First-principles data

## TaNbCo2SiGe [I-4]
DFT-r2SCAN results
cell volume: 357.1 Å³
number of formula units Z: 4

## Mn2(BO3)F [Pnma]
r²SCAN+U results
cell volume: 308.6 Å³
number of atoms in the cell: 28

## lithium strontium vanadium oxide LiSr5V4O15 [R-3m]
PBE+U results
cell volume (hexagonal axes): 894.8 Å³
number of formula units Z: 3

## SrBr2 [Pbca]
DFT-r2SCAN results
cell volume (Z = 8): 815.0 Å³
volume per atom: 33.96 Å³

## Sc2GeSe4 [P-1]
PET-OMat-S (machine-learned potential) results
cell volume (14 atoms): 345.1 Å³

## TeO2 (tellurium dioxide) [Fdd2]
DFT-r2SCAN results
cell volume: 383.4 Å³
number of formula units Z: 8
volume per atom: 15.97 Å³

## ZrTiPd2Cu2In2 [P-4m2]
DFT-PBEsol results
cell volume (8 atoms): 128.8 Å³

## NaBaHfBiO6 [I-4m2]
DFT-PBE results
cell volume (Z = 2): 292.7 Å³
volume per atom: 14.63 Å³